{"formula": "KBiCuCl5", "sg": "C2/c, monoclinic", "xc": "r2SCAN+rVV10", "quadrupole coupling size (Bi) [MHz]": 186, "highest NQR line (Bi) [MHz]": 30.8, "field gradient Vzz (Cu) [×10²¹ V/m²]": 1.04, "field gradient's asymmetry (Cu)": 0.39, "quadrupole coupling size (Cu) [MHz]": 5.55, "highest NQR line (Cu) [MHz]": 2.84}
{"formula": "LaRu3B2", "sg": "P6/mmm, hexagonal", "xc": "r2SCAN", "quadrupole coupling size (Ru) [MHz]": 85.5, "highest NQR line (Ru) [MHz]": 23.5, "field gradient Vzz (B) [×10²¹ V/m²]": -0.12, "field gradient's asymmetry (B)": 0.00, "quadrupole coupling size (B) [MHz]": 0.114, "highest NQR line (B) [MHz]": 0.057}
{"formula": "ZrCuZn", "sg": "Immm, orthorhombic", "xc": "r2SCAN", "quadrupole coupling size (Cu) [MHz]": 24.4, "highest NQR line (Cu) [MHz]": 12.2, "field gradient Vzz (Zn) [×10²¹ V/m²]": 5.91, "field gradient's asymmetry (Zn)": 0.15, "quadrupole coupling size (Zn) [MHz]": 17.4, "highest NQR line (Zn) [MHz]": 5.20}